wurtzite-stannite Cu2CdSiSe4 | AMSET without the carriers' screening of phonons (r2SCAN's bands fitted to HSE06's, with spin-orbit coupling) | relative contribution of polar optical phonons to hole scattering in the pure crystal at 600 K 96 % | thermoelectric power factor (PF) anisotropy ratio, best/worst axis, with hole doping optimized for the best axis (AMSET, T = 600 K) 3.4 | maximum p-type power factor along the best axis at 600 K from AMSET 17.5 μW/(cm K²) | p-type conductivity at p = 10¹⁹ cm⁻³ and 600 K (AMSET) 20 S/cm | AMSET carrier mobility at a p-type doping level of 10¹⁹ cm⁻³ and T = 600 K 13 cm² V⁻¹ s⁻¹